DFT results

When Sr2Pd4Ge3Sb (P-4m2) is calculated with r2SCAN, the mean Bader charge (Sr) is 1.42 e, the mean Bader charge (Pd) is -0.68 e, the mean Bader charge (Ge) is -0.03 e and the mean Bader charge (Sb) is -0.02 e.

We ran r2SCAN+rVV10 on ordered In0.5Al0.5I2 (#11) and found that its mean Bader charge (In) is 0.68 e, its mean Bader charge (Al) is 2.19 e and its mean Bader charge (I) is -0.72 e.

When Rb6AuI3Br2 (#12) is calculated with r2SCAN+rVV10, the mean Bader charge (Rb) is 0.82 e, the mean Bader charge (Au) is -0.80 e, the mean Bader charge (I) is -0.81 e and the mean Bader charge (Br) is -0.84 e.

We ran r2SCAN on Y4GeN3 (#194) and found that its mean Bader charge (Y) is 1.83 e, its mean Bader charge (Ge) is -1.34 e and its mean Bader charge (N) is -2.00 e.

When PoSe (P1) is calculated with r2SCAN+rVV10, the mean Bader charge (Po) is 0.38 e and the mean Bader charge (Se) is -0.38 e.

When CsRbNa2I4 (#10) is calculated with r2SCAN+rVV10, the mean Bader charge (Cs) is 0.79 e, the mean Bader charge (Rb) is 0.82 e, the mean Bader charge (Na) is 0.88 e and the mean Bader charge (I) is -0.84 e.

We ran r2SCAN on Sc5Sn2Sb2 (#64) and found that its mean Bader charge (Sc) is 1.47 e, its mean Bader charge (Sn) is -1.85 e and its mean Bader charge (Sb) is -1.82 e.

When Sc6In2B (#225) is calculated with r2SCAN, the mean Bader charge (Sc) is 1.31 e, the mean Bader charge (In) is -2.36 e and the mean Bader charge (B) is -2.54 e.

When NbMo7 (#123) is calculated with r2SCAN, the mean Bader charge (Nb) is 0.68 e and the mean Bader charge (Mo) is -0.10 e.

We ran r2SCAN on TaCrP4 (#8) and found that its mean Bader charge (Ta) is 1.54 e, its mean Bader charge (Cr) is 0.98 e and its mean Bader charge (P) is -0.63 e.

When LaCuAs2 (P4/nmm) is calculated with r2SCAN, the mean Bader charge (La) is 1.59 e, the mean Bader charge (Cu) is 0.13 e and the mean Bader charge (As) is -0.86 e.

When NaLiBeF4 (#62) is calculated with r2SCAN, the mean Bader charge (Na) is 0.91 e, the mean Bader charge (Li) is 0.92 e, the mean Bader charge (Be) is 1.78 e and the mean Bader charge (F) is -0.90 e.

We ran r2SCAN on KTaV2O8 (Pnma) and found that its mean Bader charge (K) is 0.91 e, its mean Bader charge (Ta) is 3.10 e, its mean Bader charge (V) is 2.28 e and its mean Bader charge (O) is -1.07 e.

We ran r2SCAN+U on CaLaMn2O6 (#11) and found that its mean Bader charge (Ca) is 1.62 e, its mean Bader charge (La) is 2.16 e, its mean Bader charge (Mn) is 1.90 e and its mean Bader charge (O) is -1.26 e.

We ran r2SCAN on TaPd7 (#139) and found that its mean Bader charge (Ta) is 1.69 e and its mean Bader charge (Pd) is -0.24 e.

When Ca2Ag3Sn4 (#69) is calculated with r2SCAN, the mean Bader charge (Ca) is 1.38 e, the mean Bader charge (Ag) is -0.50 e and the mean Bader charge (Sn) is -0.31 e.

When Fr3OAt (#194) is calculated with r2SCAN+rVV10, the mean Bader charge (Fr) is 0.75 e, the mean Bader charge (O) is -1.45 e and the mean Bader charge (At) is -0.80 e.

We ran r2SCAN on Y2RuSn2 (#72) and found that its mean Bader charge (Y) is 1.54 e, its mean Bader charge (Ru) is -1.33 e and its mean Bader charge (Sn) is -0.87 e.

We ran r2SCAN+U+rVV10 on Rb3Mn2Br2Cl5 (I4/mmm) and found that its mean Bader charge (Rb) is 0.87 e, its mean Bader charge (Mn) is 1.44 e, its mean Bader charge (Br) is -0.78 e and its mean Bader charge (Cl) is -0.79 e.

We ran r2SCAN on CeZn (#221) and found that its mean Bader charge (Ce) is 1.06 e and its mean Bader charge (Zn) is -1.06 e.

We ran r2SCAN+rVV10 on K2AgCeCl8 (P-1) and found that its mean Bader charge (K) is 0.87 e, its mean Bader charge (Ag) is 0.86 e, its mean Bader charge (Ce) is 2.20 e and its mean Bader charge (Cl) is -0.60 e.

When La3Ta2N5S2 (#139) is calculated with r2SCAN, the mean Bader charge (La) is 1.96 e, the mean Bader charge (Ta) is 2.59 e, the mean Bader charge (N) is -1.70 e and the mean Bader charge (S) is -1.30 e.

When La4PdIn12 (#229) is calculated with r2SCAN, the mean Bader charge (La) is 1.28 e, the mean Bader charge (Pd) is -0.80 e and the mean Bader charge (In) is -0.36 e.

We ran r2SCAN on Pd4Pt3P2 (#2) and found that its mean Bader charge (Pd) is 0.05 e, its mean Bader charge (Pt) is -0.21 e and its mean Bader charge (P) is 0.22 e.

We ran r2SCAN on Ti2Mn2Ir2GaAl (C222) and found that its mean Bader charge (Ti) is 1.38 e, its mean Bader charge (Mn) is 0.27 e, its mean Bader charge (Ir) is -2.52 e, its mean Bader charge (Ga) is 0.06 e and its mean Bader charge (Al) is 1.69 e.

When TbCrB4 (#55) is calculated with r2SCAN, the mean Bader charge (Tb) is 1.64 e, the mean Bader charge (Cr) is 0.90 e and the mean Bader charge (B) is -0.64 e.

We ran r2SCAN on Sc6NiSe2 (#189) and found that its mean Bader charge (Sc) is 1.13 e, its mean Bader charge (Ni) is -3.20 e and its mean Bader charge (Se) is -1.79 e.

We ran r2SCAN+U on NiSb(PO4)2 (P21/m) and found that its mean Bader charge (Ni) is 1.45 e, its mean Bader charge (Sb) is 2.55 e, its mean Bader charge (P) is 3.86 e and its mean Bader charge (O) is -1.46 e.

When Sc8AgTe3 (#6) is calculated with r2SCAN, the mean Bader charge (Sc) is 0.97 e, the mean Bader charge (Ag) is -2.59 e and the mean Bader charge (Te) is -1.72 e.

We ran r2SCAN on Cr3Ni (#223) and found that its mean Bader charge (Cr) is 0.35 e and its mean Bader charge (Ni) is -1.04 e.

We ran r2SCAN+rVV10 on C14H9Cl2NO (#4) and found that its mean Bader charge (C) is 0.17 e, its mean Bader charge (H) is 0.08 e, its mean Bader charge (O) is -1.23 e, its mean Bader charge (N) is -1.33 e and its mean Bader charge (Cl) is -0.22 e.

We ran r2SCAN+rVV10 on TlCu2ICl2 (P21/m) and found that its mean Bader charge (Tl) is 0.74 e, its mean Bader charge (Cu) is 0.46 e, its mean Bader charge (I) is -0.33 e and its mean Bader charge (Cl) is -0.67 e.